N on Sb's site in Hf2ZrPt4Sb4 [I-42m] (site 4e at 0 0 0.27, in the growth that favours it most) was studied in r²SCAN with HSE06 band edges (remark: further charges may be stable), where its formation energy (EF = Eg/2) equals 5.52 eV.
Within r²SCAN + spin-orbit coupling, Br4CrK2 [P4/mmm] is found to have a chromium orbital moment m_orb for S ∥ c of 0.004 μB, a bromine orbital moment m_orb for S ∥ c of 0.002 μB, a mL(Cr) with spins along the a direction of 0.003 μB and a mL(Br) with spins along the a direction of 0.001 μB.
Y6SeO12 [R-3] was studied in r2SCAN meta-GGA, where its m*_DOS (electrons) equals 1.1 m₀, its Nc at room temperature equals 2.8e+19 per cm³, its spacing of the two lowest CBs equals 2.67 eV, its hole eff. mass equals 4.4 m₀, its DOS effective mass m*_DOS (holes) equals 12 m₀ and its valence-band effective DOS at room temperature equals 9.8e+20 per cm³.
Within r2SCAN meta-GGA, La5In3O [I4/mcm] is found to have a shear modulus G of 26.4 GPa, a modulus of elasticity in tension of 66.5 GPa, a Poisson's ratio ν of 0.26, a calculated density of 6.31 g/cc, a bulk modulus of elasticity of 46.4 GPa and a universal elastic anisotropy (AU) of 0.65.
Within r2SCAN meta-GGA, Cu8O23Sr16 [P-1] is found to have a K/μ of 1.79, a longitudinal elastic wave velocity (vl) of 5.73 km/s, a S-wave velocity VS of 3.24 km/s, an average elastic wave velocity vm of 3.60 km/s, a Debye characteristic temperature of 437 K and a minimum lattice contribution to the thermal conductivity of 1.1 W/mK.
SrLa3Se4 [Cmmm] was studied in r²SCAN+rVV10, where its elastic constant C44 equals 21.2 GPa, its elastic constant C55 equals 76.5 GPa and its elastic constant C66 equals 21.6 GPa.
Within r2SCAN meta-GGA, BaTe4Y2 [Pnma] (gap: HSE06, wavelength: 750, thickness: 500) is found to have a calculated Kane energy parameter of the lowest vertical band-to-band transition of 0.00 eV.
Kr [Fm-3m] (4 GPa) was studied in rVV10, where its average volume per atom equals 32 Å³ per atom.
Au6NbNi [P4/mmm] was studied in vdW-DF2, where its formation energy from the elements equals 0.1 eV atom⁻¹.
CuSScSrTe2 [Cmcm] was studied in r2SCAN meta-GGA, where its electron effective mass along a equals 0.32 m₀, its electron effective mass along [010] equals 0.65 m₀ and its electron effective mass along [001] equals 0.92 m₀.
the NiGa–6H-SiC (0001) interface was studied in r²SCAN with HSE06 band edges (remark: this method failed its lab check), where its electron Schottky barrier equals 0.71 eV and its hole Schottky barrier equals 2.20 eV.
Within Eliashberg theory (on r²SCAN's linear response, with PBEsol's spin-orbit correction), NbPd6Tl [P4/mmm] is found to have a γ (r2SCAN, with SOC correction if any) of 3.08 mJ/(mol K²), a superconducting transition temperature from anisotropic Eliashberg theory in r2SCAN, including any correction for spin-orbit coupling of 0.0 K, a total EPC strength of 0.10, a superconducting Tc within the isotropic approximation to Eliashberg theory of 0.0 K, a λ × mean-squared phonon energy from r2SCAN (SOC correction included, if any) of 23 meV² and a logarithmic moment ω_log of the Eliashberg spectral function at the r2SCAN level, after any spin-orbit correction of 13.3 meV.